First-principles data

Q: What does DFT-r2SCAN give for DyCoSi3 (P-6m2, no. 187)?
A: The unit-cell volume (5 atoms) is 78.50 Å³.

Q: What does r2SCAN+D3(BJ) give for LuAgOS (Cmme)?
A: The cell volume is 268.5 Å³ and the number of atoms in the cell is 16.

Q: What does DFT-HSE06 give for MgCu2-type CaAl2?
A: The unit-cell volume (Z = 8) is 515.3 Å³ and the volume per atom is 21.47 Å³.

Q: What does MACE-MPA-0 (machine-learned potential) give for Si2CGe (I-42d, no. 122)?
A: The unit cell volume is 241.0 Å³ and the number of formula units Z is 4.

Q: What does DFT-r2SCAN give for Na2Fe3Al3H18 (C2, no. 5)?
A: The unit cell volume is 476.8 Å³, the number of formula units Z is 2 and the volume per atom is 9.170 Å³.

Task: estimate the DFT-r2SCAN result for KTaSi2O7 (P4/mbm, no. 127).
Answer: unit cell volume 611.6 Å³ and number of atoms in the cell 44

Q: What does DFT-r2SCAN give for WRuIr2 (Amm2, no. 38)?
A: The conventional cell volume is 228.4 Å³ and the number of formula units Z is 4.

Q: What does DFT-PBEsol give for Nd2BiO2 (I4/mmm, no. 139)?
A: The unit cell volume (Z = 2) is 210.3 Å³ and the volume per atom is 21.03 Å³.

Q: What does DFT-HSE06 give for K3SeF (Pnma, no. 62)?
A: The volume of the conventional unit cell (Z = 4) is 550.4 Å³ and the volume per atom is 27.52 Å³.

Task: estimate the PET-OMAD-S+D3(BJ) (machine-learned potential) result for GaAl2As3 (P3m1, no. 156).
Answer: cell volume (Z = 1) 133.0 Å³ and volume per atom 22.17 Å³

Task: estimate the DFT (LDA) result for AgMg3Zn2 (Amm2, no. 38).
Answer: unit cell volume 205.3 Å³ and number of formula units Z 2

Task: estimate the PET-OMAD-S (machine-learned potential) result for Ti2GaAs3 (P-6m2, no. 187).
Answer: unit cell volume (Z = 1) 107.6 Å³

Task: estimate the DFT-r2SCAN result for K3LiMgTi4Te9 (P3m1, no. 156).
Answer: volume of the unit cell (Z = 1) 531.7 Å³

Q: What does GFN1-xTB (tight binding) give for Cu2HgBr2ClI (P1, no. 1)?
A: The cell volume V (7 atoms) is 204.7 Å³.

Q: What does DFT-r2SCAN give for TaV2B6 (R-3m)?
A: The volume of the conventional unit cell (hexagonal axes, 27 atoms) is 223.9 Å³ and the volume per atom is 8.291 Å³.

Task: estimate the PET-OMat-S (machine-learned potential) result for Ir2Co4Ni (Imm2, no. 44).
Answer: unit-cell volume (Z = 2) 167.2 Å³ and volume per atom 11.95 Å³

Q: What does DFT-HSE06 give for Ca2GeO4 (Pnma)?
A: The unit-cell volume is 406.6 Å³, the number of formula units Z is 4 and the volume per atom is 14.52 Å³.

Q: What does DFT-PBEsol give for CoCu4 (R-3m)?
A: The unit cell volume (hexagonal axes) is 166.4 Å³, the number of formula units Z is 3 and the volume per atom is 11.09 Å³.

Task: estimate the DFT (LDA) result for Li2BiNbO6 (R3, no. 146).
Answer: unit cell volume (hexagonal axes, Z = 3) 325.9 Å³

Q: What does r2SCAN+U give for NiMn2V3(PO4)6 (R3)?
A: The cell volume (hexagonal axes, 108 atoms) is 1302 Å³.

Q: What does PET-MAD-S 1.6 (machine-learned potential) give for ilmenite-type ZnGeO3 (R-3)?
A: The volume of the conventional unit cell (hexagonal axes, Z = 6) is 295.8 Å³.

Q: What does DFT-PBEsol give for Co2Pt2NiRh2 (Pm)?
A: The volume of the conventional unit cell is 180.5 Å³, the number of atoms in the cell is 14 and the volume per atom is 12.89 Å³.

Task: estimate the PET-OMAD-S+D3(BJ) (machine-learned potential) result for TeBr2 (P4_2/mnm, no. 136).
Answer: volume of the unit cell 222.5 Å³, number of atoms in the cell 6 and volume per atom 37.08 Å³

Q: What does HSE12s give for KNO3 (R3m, no. 160)?
A: The volume of the unit cell (hexagonal axes, 15 atoms) is 236.8 Å³.

Task: estimate the DFT-r2SCAN result for Nb3Pt2B7 (P-3m1, no. 164).
Answer: conventional cell volume 242.6 Å³ and number of formula units Z 2

Task: estimate the PET-OMat-S (machine-learned potential) result for NiPtBr6 (R-3) (remark: not the ground state).
Answer: unit-cell volume (hexagonal axes) 611.4 Å³ and number of formula units Z 3

Task: estimate the DFT-PBEsol result for NaAlSe2 (I-42d, no. 122).
Answer: volume of the conventional unit cell 412.5 Å³ and number of atoms in the cell 16

Task: estimate the DFT-r2SCAN result for ZnRh3Te6 (P-31m, no. 162).
Answer: volume of the conventional unit cell (10 atoms) 236.1 Å³

Task: estimate the r2SCAN+rVV10 result for NaAs (P2_12_12_1, no. 19).
Answer: cell volume 378.4 Å³ and number of atoms in the cell 16

Task: estimate the r2SCAN+U result for BaMn2O(PO4)2 (C2, no. 5).
Answer: unit cell volume 373.2 Å³, number of atoms in the cell 28 and volume per atom 13.33 Å³

Q: What does rev-vdW-DF2 give for SiPSe3 (C2/m, no. 12)?
A: The unit-cell volume is 463.6 Å³ and the number of formula units Z is 4.

Task: estimate the SOGGA11 result for Be2MgZn5S8 (Amm2, no. 38).
Answer: unit cell volume 604.5 Å³ and number of atoms in the cell 32